{"compound": "Fm-3m Ag(110) on F-43m CdS(110)", "method": "r2SCAN+rVV10", "closest atomic contact across the interface [Å]": 2.52, "interface dipole Δ [eV]": -0.91}
{"compound": "PtCoO2", "space_group": "R-3m", "system": "+3% uniaxial strain along [0001]", "method": "PET-OMAD-S (machine-learned potential)", "mean atomic volume [A^3/atom]": 10.2}
{"compound": "Si2CN4(100) (Aea2) on top of NbRuSb(110) (F-43m)", "method": "r2SCAN+rVV10 with HSE06 band edges", "valence-band offset (film minus the substrate) [eV]": -2.42, "conduction-band offset (film minus the substrate) [eV]": 2.35}
{"compound": "AuLaCaSSe2", "space_group": "No. 63", "system": "P = 6 GPa", "method": "DFT-PBEsol", "directionally averaged hole effective mass (harmonic mean) [m₀]": 0.485}